ordered CaTe₀.₅S₀.₅ (R3̄m, rhombohedral) / r2SCAN+rVV10 shifted to the HSE06 gap / static index of refraction (electronic only) 2.33 / high-frequency dielectric constant 5.41 / refractive index n (λ = 589 nm) 2.47 / optical anisotropy Δn in the long-wavelength limit 0.005 / optical birefringence at 589 nm 0.008 / direct optical absorption onset E_onset at 1 μm⁻¹ 3.11 eV
GaRhRuSc (F4̄3m, cubic) / DFT (r2SCAN) / CIE L* 73 / color coordinate a* 3 / CIELAB b* (+ yellow, − blue) 9 / C* (CIELAB color) 9
Au₆Ag₆Sr (Immm, orthorhombic) / DFT (r2SCAN) / mean Bader effective charge QB of Sr 1.50 e / mean Bader effective charge QB of Ag 0.09 e / mean Bader effective charge QB of Au -0.34 e
wurtzite AlN (P6₃mc, hexagonal), C_N–C_N center / DFT (r2SCAN) / lowest energy found at a separation of 4.37 Å relative to the nearest-neighbor pair (charge state -2) -0.24 eV
hexagonal AlN(101̄0) covered by monoclinic Ni₃Sn₄(100) / r2SCAN+rVV10 / minimum distance across the interface d_min 1.89 Å
BaAgAs (P63/mmc), interstitial H / r2SCAN+rVV10 with HSE06 band edges / (1−/0) thermodynamic transition level above the valence band edge 0.01 eV / (1−/0) thermodynamic transition level below the conduction band edge 0.68 eV
Sr2Co3O5 (Immm) / rigid-ion Morse (force field) / frequency of the lowest Γ-point optical mode (negative values denote imaginary frequencies) 62.52 cm-1
K₂GeO₆H₆ (R3̄, rhombohedral) / r2SCAN+rVV10 / volume 9.4 Å³/atom
Sn5(BF4)F9 (P21/c), interstitial F / r2SCAN+rVV10 with HSE06 band edges / zero-phonon line for electron capture in charge state 0 3.56 eV / relaxation energy for electron capture in charge state 0 1.87 eV / emission peak energy for radiative electron capture in charge state 0 1.69 eV / free-to-bound emission linewidth at room temperature (electron capture in charge state 0) 0.82 eV
ordered Sr₀.₅Ca₀.₅Si₂ (I4̄m2, tetragonal), (100) surface, 6.5 Å film / hybrid DFT (HSE06) / work function φ 3.55 eV
AlCo₈Zr₃ (P3m1, trigonal) / DFT (r2SCAN) / Zr 4d electron count per atom (filled states) 3.2 / DOS-weighted average of E − EF over occupied Zr 4d states -2.62 eV / Co 3d electron count per atom (filled states) 7.8 / DOS-weighted average of E − EF over occupied Co 3d states -2.61 eV / Al 3p electron count per atom (filled states) 2.6 / DOS-weighted average of E − EF over occupied Al 3p states -3.49 eV
Ir₆MoTi₅ (Immm, orthorhombic) / DFT (r2SCAN) / avg. Bader vol. (Ti) 8.7 Å3 / avg. Bader vol. (Mo) 14.4 Å3 / avg. Bader vol. (Ir) 20.0 Å3